DFT results

Within DFT (r2SCAN), orthorhombic lithium cyanide (LiCN) (Pmmn) is found to have a density of 1.53 g/cm³, an energy above competing phases of 352 meV/atom and a cohesive energy of 4.95 eV/atom. As measured, LiCN (orthorhombic, Pnma) has a density of 1.0755 g/cm³.
orthorhombic UPtGe (Imm2) was studied in DFT (r2SCAN), where its density equals 13.96 g/cm³, its energy above competing phases equals -104 meV/atom, its cohesive energy equals 5.88 eV/atom and its states at Fermi level equals 0.47 per eV per atom.
monoclinic Ga2SO2(SO4)2F2 (Cm) was studied in r²SCAN+rVV10, where its density equals 3.10 g/cm³, its energy above competing phases equals 50 meV/atom and its cohesive energy equals 4.40 eV/atom.
Within DFT (r2SCAN), orthorhombic ScPtAl (Pnma) is found to have a density of 8.46 g/cm³, an energy above competing phases of -99 meV/atom, a cohesive energy of 5.67 eV/atom and a states at Fermi level of 0.44 per eV per atom.
Within r²SCAN+rVV10, chalcopyrite CuBS2 is found to have a density of 4.12 g/cm³, an energy above competing phases of -23 meV/atom and a cohesive energy of 4.61 eV/atom.
Within r²SCAN+rVV10, monoclinic RbBi5Te8 (C2/m) is found to have a density of 6.76 g/cm³, an energy above competing phases of 34 meV/atom and a cohesive energy of 2.77 eV/atom.
hexagonal thallium tetrathiophosphate (Tl3PS4) (P63) was studied in DFT (r2SCAN), where its density equals 5.32 g/cm³, its energy above competing phases equals 19 meV/atom and its cohesive energy equals 3.19 eV/atom. Experiment gives Tl3PS4 (K3PS4 type, Pnma) a density of 6.04 g/cm³ (X-ray density, X-ray diffraction).
Within DFT (r2SCAN), orthorhombic Th2NiP (Amm2) is found to have a density of 10.42 g/cm³, an energy above competing phases of 150 meV/atom, a cohesive energy of 5.90 eV/atom and a states at Fermi level of 0.81 per eV per atom.
Within DFT (r2SCAN), rhombohedral Ca2Pt3O8 (R-3m) is found to have a density of 7.67 g/cm³, an energy above competing phases of -19 meV/atom and a cohesive energy of 4.92 eV/atom.
Within DFT-PBE, hexagonal thallium bromide (TlBr) (P63/mmc) is found to have a density of 4.96 g/cm³, an energy above competing phases of 31 meV/atom and a cohesive energy of 2.54 eV/atom. In the lab, TlBr (CsCl type, Pm-3m) shows a cohesive energy of 111.5 kcal/mol, or 2.418 eV per atom. In the lab, TlBr (cubic, Pm-3m) shows a density of 7.55 g/cm³.
Within DFT (r2SCAN), cubic GdMg7 (Fm-3m) is found to have a density of 2.77 g/cm³, an energy above competing phases of 59 meV/atom, a cohesive energy of 1.99 eV/atom and a states at Fermi level of 0.32 per eV per atom.
orthorhombic MgBeH4 (Cmcm) was studied in DFT (r2SCAN), where its density equals 1.16 g/cm³, its energy above competing phases equals 13 meV/atom and its cohesive energy equals 2.64 eV/atom.
orthorhombic Ba2PtAg (Pmmn) was studied in DFT (r2SCAN), where its density equals 7.34 g/cm³, its energy above competing phases equals 24 meV/atom, its cohesive energy equals 3.74 eV/atom and its states at Fermi level equals 0.62 per eV per atom.
rhombohedral Ba2Au (R-3m) was studied in r²SCAN+rVV10, where its density equals 5.39 g/cm³ and its cohesive energy equals 3.26 eV/atom.
Within DFT (r2SCAN), hexagonal cobalt(II) selenide is found to have a density of 7.31 g/cm³, an energy above competing phases of 85 meV/atom, a cohesive energy of 3.85 eV/atom and a states at Fermi level of 0.51 per eV per atom. Experiment gives CoSe (P63/mmc) a density of 7.65 g/cm³ (hexagonal, 298 K) and a cohesive energy of 721 kJ/mol (heats of formation).
Within r²SCAN+rVV10, BiScO4 (P2/c) is found to have a density of 7.04 g/cm³ and a cohesive energy of 5.23 eV/atom.
Within DFT (r2SCAN), orthorhombic Sc2Ti5B8O2 (Immm) is found to have a density of 4.56 g/cm³, an energy above competing phases of 22 meV/atom, a cohesive energy of 6.64 eV/atom and a states at Fermi level of 0.39 per eV per atom.
Within DFT (r2SCAN), orthorhombic palladium diphosphide (PdP2) (Cmmm) is found to have a density of 5.28 g/cm³, an energy above competing phases of 128 meV/atom, a cohesive energy of 3.99 eV/atom and a states at Fermi level of 0.10 per eV per atom. As measured, PdP2 (monoclinic, C2/c) has a density of 5.631 g/cm³ (single crystal, X-ray density, single-crystal X-ray diffraction).
Y3C3SCl (C2/m) was studied in r²SCAN+rVV10, where its density equals 4.30 g/cm³, its energy above competing phases equals 9 meV/atom, its cohesive energy equals 6.43 eV/atom and its states at Fermi level equals 0.24 per eV per atom.
orthorhombic ScTiNiB6 (Pmma) was studied in DFT (r2SCAN), where its density equals 4.60 g/cm³, its energy above competing phases equals 29 meV/atom, its cohesive energy equals 6.36 eV/atom and its states at Fermi level equals 0.36 per eV per atom.
Within DFT (r2SCAN), cubic MgPdSn (F-43m) is found to have a density of 6.63 g/cm³, an energy above competing phases of -6 meV/atom, a cohesive energy of 3.57 eV/atom and a states at Fermi level of 0.42 per eV per atom.
orthorhombic RbCuSe (Cmcm) was studied in r²SCAN+rVV10, where its density equals 4.29 g/cm³ and its cohesive energy equals 3.30 eV/atom.
Within DFT (r2SCAN), YRhSn2 (Cmcm) is found to have a density of 8.20 g/cm³, an energy above competing phases of 5 meV/atom, a cohesive energy of 4.79 eV/atom and a states at Fermi level of 0.38 per eV per atom.
Within r²SCAN+rVV10, orthorhombic BaMgI4 (Pnma) is found to have a density of 4.11 g/cm³, an energy above competing phases of 84 meV/atom and a cohesive energy of 3.22 eV/atom.
Within DFT (r2SCAN), tetragonal SmRhSi3 (I4mm) is found to have a density of 6.50 g/cm³, an energy above competing phases of -12 meV/atom and a states at Fermi level of 0.31 per eV per atom.
YbNiSb (F-43m) was studied in DFT (r2SCAN), where its density equals 9.32 g/cm³, its energy above competing phases equals 49 meV/atom and its cohesive energy equals 3.84 eV/atom.
Within DFT (r2SCAN), cubic MnPtBe2 (Fm-3m) is found to have a density of 10.08 g/cm³, a cohesive energy of 4.70 eV/atom and a states at Fermi level of 0.268 per eV per atom.
Within DFT (r2SCAN), GdAg2Si2 (I4/mmm) is found to have a density of 7.68 g/cm³, an energy above competing phases of -20 meV/atom, a cohesive energy of 4.23 eV/atom and a states at Fermi level of 0.20 per eV per atom.
Na3WO3F3 (R3) was studied in DFT (r2SCAN), where its density equals 4.51 g/cm³, its energy above competing phases equals -23 meV/atom and its cohesive energy equals 4.95 eV/atom.
Within DFT (r2SCAN), rhombohedral ScRhS3 (R-3) is found to have a density of 4.13 g/cm³ and a cohesive energy of 5.03 eV/atom.
Within DFT (r2SCAN), Nb6RhIn (Pm-3) is found to have a density of 9.04 g/cm³, an energy above competing phases of 31 meV/atom, a cohesive energy of 5.97 eV/atom and a states at Fermi level of 1.13 per eV per atom.
NaBaN (P-62m) was studied in DFT (r2SCAN), where its density equals 5.05 g/cm³, its energy above competing phases equals 257 meV/atom and its cohesive energy equals 2.79 eV/atom.